{"formula": "BaCrTe2", "sg": "Cmcm", "case": "transition: Néel", "xc": "r²SCAN linear response, mean field", "mean-field Néel temperature by linear response [K]": 504}
{"formula": "KFePdF6", "sg": "Pmmm, No. 47", "case": "transition: Néel", "xc": "r²SCAN+U linear response", "mean-field Néel temperature by linear response [K]": 1006, "Curie-Weiss temperature by linear response [K]": -486, "magnon bandwidth by linear response [meV]": 435, "magnon speed by linear response [km/s]": 34.5}